Calculated properties

Calculations on MoReGaC [#164] with PBEsol+DMFT yield an electronic heat capacity coefficient of 8.980 mJ/(mol K²).
Calculations on La4Pd10In21 [#12] with r2SCAN meta-GGA yield an energy above the convex hull of 0.0 meV atom⁻¹, a cohesive energy (E_coh) of 3.71 eV/atom, a DOS at the Fermi level of 0.31 per eV per atom, an unrenormalized Sommerfeld coefficient γ0 of 25.9 mJ/(mol K²) and a density of 8.79 g cm⁻³.